CaSn2F6 (space group P-1) was studied in r2SCAN+rVV10 and r2SCAN, where its Froehlich coupling parameter of the electron polaron equals 5.02, its electron-polaron binding energy Eb equals 232 meV, its Frohlich coupling strength for holes equals 6.26 and its mean energy of the longitudinal polar phonons equals 43 meV.
Within r2SCAN with HSE06 band edges, C on Zr's site in HfZrO4 (space group Cmmm) is found to have an E_CBM - E(+4/+1) of 4.57 eV, an E(+1/0) - E_VBM of 0.93 eV, an E_CBM - E(+1/0) of 4.37 eV, an E(0/−2) - E_VBM of 4.30 eV and an E_CBM - E(0/−2) of 0.99 eV.
Within r²SCAN, Ca5MoN5 (space group Pbcm) is found to have an electric field gradient Vzz at Mo of -8.16 ×10²¹ V/m², a quadrupole asymmetry parameter for molybdenum of 0.83, a magnitude of e²qQ/h at the Mo site of 4.34 MHz and a max. NQR freq. (Mo) of 1.18 MHz.
Cs2Yb2BiP (space group P4mm) was studied in HSE06, where its calculated band gap Eg equals 1.47 eV.
Within r2SCAN+rVV10, Tb(OH)2Cl (space group P2_1/m) is found to have a Tb-projected mean phonon frequency of 132 cm^-1, an O-projected mean phonon frequency of 433 cm^-1, a H-projected mean phonon frequency of 1640 cm^-1 and a Cl-projected mean phonon frequency of 168 cm^-1.
Within r2SCAN+U+rVV10, Cu2FeBr4 (space group I-42m) is found to have a net magnetic moment μ of 0.57 μB/atom.
Within HSE06, Be2PbSiP4 (space group I-4) is found to have a calculated band gap Eg of 0.62 eV.
SnO(SeO3) (space group Ima2) was studied in r²SCAN, where its band-gap shift per unit pressure equals 73.3 meV/GPa, its calculated dE_g/d ln V equals -4.07 eV, its calculated logarithmic volume derivative of the minimum direct bandgap equals -3.00 eV and its hydrostatic bulk modulus equals 55.5 GPa.
Within r²SCAN, a neutral osmium vacancy (V_{Os}) in Er4RuOs (space group C2/c) (Os-rich chemical potentials) is found to have a formation enthalpy of 1.42 eV.
Ga2C (space group P6_3/mmc) was studied in r2SCAN+SOC, where its N(E) within ~0.2 eV of EF equals 0.062 states/eV per atom.
Within r2SCAN with HSE06 band edges, chlorine substituting for oxygen (Cl_{O}) in rock-salt magnesium oxide (in the growth limit that most favours this defect) (remark: further charges may be stable) is found to have a formation energy at the VBM for charge state +1 of -1.49 eV and a formation energy at the VBM for charge state 0 of 5.00 eV.
RbCrMo2O8 (space group P-3m1) was studied in r2SCAN+U, where its distance between the nearest molybdenum and oxygen atoms equals 1.72 Å, its distance between the nearest chromium and oxygen atoms equals 1.96 Å and its distance between the nearest rubidium and oxygen atoms equals 3.01 Å.
Within r²SCAN, tin-119 Mössbauer spectra of Ruddlesden-Popper strontium orthostannate (space group I4/mmm) is found to have a chemical isomer shift of tin relative to SnO2 or CaSnO3 of 0.08 mm/s, a QS(Sn) of 0.50 mm/s, an electric field gradient Vzz at Sn of -6.00 ×10²¹ V/m² and a quadrupole asymmetry parameter for tin of 0.00.
Rb3TaPo2S2 (space group Fmm2) was studied in r2SCAN+rVV10, where its electric field gradient Vzz at Ta equals -12.0 ×10²¹ V/m², its quadrupole asymmetry parameter for tantalum equals 0.61, its magnitude of e²qQ/h at the Ta site equals 918 MHz, its max. NQR freq. (Ta) equals 189 MHz, its electric field gradient Vzz at Po equals -20.2 ×10²¹ V/m² and its quadrupole asymmetry parameter for polonium equals 0.96.
NaMg4As3 (space group R-3m) was studied in r²SCAN, where its electron mass m* in the basal (ab) plane equals 0.20 mₑ and its electron m* (∥ c) equals 0.51 mₑ.
Within r2SCAN with spin–orbit coupling, Co5Si (space group C2/m) is found to have a magnetocrystalline anisotropy constant of 0.41 MJ/m³, a MCA energy of 0.033 meV per magnetic atom, a magnetic anisotropy field HK of 0.68 T, a magnetic hardness parameter κ of 0.47, a theoretical limit of the magnetic energy product (BH)_max of 449 kJ/m³ and a total spin magnetisation (μ₀M_spin) of 1.51 T.
Within HSE06, MgZn3Se4 (space group P-43m) is found to have a calculated band gap Eg of 2.64 eV.
TiTa5C6 (space group C2/m) was studied in r²SCAN, where its distance between the nearest titanium and carbon atoms equals 2.20 Å and its distance between the nearest tantalum and carbon atoms equals 2.21 Å.
Barium substituting for niobium (Ba_{Nb}) in Cu3Nb2O8 (space group P-1) (1 in every 4 substituted) was studied in PBEsol (remark: not the ground state; doubtful: two programs disagree under PBEsol), where its N(E) within ~0.4 eV of EF equals 0.328 states/eV per atom and its total magnetic moment per cell equals 1.021 μ_B.
HgMoF6 (space group Fm-3m) was studied in vdW-DF2, where its energy difference ΔE with respect to the R-3 phase equals 69.48 meV/atom.
In the lab, PbSO3 (P21/m) shows a density of 6.37 g/cm³ (scotlandite, measured specific gravity). scotlandite (lead sulfite) was studied in r²SCAN, where its shear modulus equals 24.9 GPa, its Young's modulus E equals 65.7 GPa, its ν equals 0.32, its ρ_calc equals 6.47 g/cc, its hydrostatic bulk modulus equals 58.7 GPa and its universal anisotropy equals 0.69.
Within r²SCAN, Sr3Ni2O6 (space group I4/mmm) is found to have an incompressibility of 124 GPa.
CsVIO6 (space group P312) was studied in r²SCAN, where its energy above the ground-state hull equals 100 meV/atom, its E_coh equals 4.07 eV/atom, its ρ_calc equals 4.35 g/cc and its energy of formation including the spin-orbit interaction equals -1.434 eV/atom.
Ti4LiCu (space group Cmmm) was studied in PBEsol, where its N(E) within ~0.2 eV of EF equals 0.728 states/eV per atom, its Hill-averaged shear modulus GH equals 41.54 GPa, its VRH Young's modulus equals 109.4 GPa, its Poisson's ratio (Hill) equals 0.316, its longitudinal sound speed in the polycrystalline material equals 5.706 km/s and its S-wave velocity of the polycrystalline material equals 2.957 km/s.
A (111) slab of Y6In2C (space group Fm-3m) (22.4 Å thick layer) was studied in r2SCAN+D3(BJ)-ATM+SOC, where its workfunction equals 3.63 eV.
Within r2SCAN+rVV10, orthorhombic ZrGe2(021) on top of orthorhombic ScGe2(021) is found to have a work of interfacial separation of 2.76 J/m2, a shortest film–substrate distance of 2.55 Å and an interfacial contact potential of 0.102 eV.
Within PBEsol, V2Co5Ni (space group I4/mmm) is found to have an E_f of -0.22 eV/atom.
Within HSE06, CsLi2(NH2)3 (space group Cmcm) is found to have a calculated min. direct gap of 3.68 eV and a calculated band gap including spin-orbit coupling of 3.68 eV.
CrMn2Ru (space group Fm-3m) was studied in LDA (remark: doubtful), where its N(E) within ~0.2 eV of EF equals 1.470 states/eV per atom, its mean magnitude of the group velocity on the Fermi surface equals 2.144 10⁵ m/s, its spin polarization near the Fermi level equals 56.39 % and its largest on-site spin moment equals 1.897 μ_B.
Within r²SCAN, MnIr5 (space group Amm2) is found to have a Mn-projected spin moment magnitude from a calculation with spin-orbit coupling of 3.45 μ_B.
Within r²SCAN, Hf2VRu5B2 (space group P4/mbm) is found to have a partial DOS of Hf 5d states at EF per eV and Hf atom of 0.22, a partial DOS of V 3d states at EF per eV and V atom of 0.30, a partial DOS of Ru 4d states at EF per eV and Ru atom of 0.34 and a partial DOS of B 2p states at EF per eV and B atom of 0.11.
Within HSE06, CsPdO6Br (space group P312) is found to have a calculated lowest direct bandgap of 3.030 eV.